## Ni16MnSi7O32 (space group P-42m)
r2SCAN+U results
volume of the unit cell: 528.1 Å³
number of formula units Z: 1

## Rb2Cu2TiS4 (space group P42/mcm)
HSE06 results
cell volume (18 atoms): 425.5 Å³

## TaZrN2 (space group P-6)
PET-OMAD-S (machine-learned potential) results
cell volume: 142.2 Å³
number of formula units Z: 3

## ZnIn2SnN4 (space group Pmn21)
r2SCAN results
cell volume V (16 atoms): 232.2 Å³
volume per atom: 14.51 Å³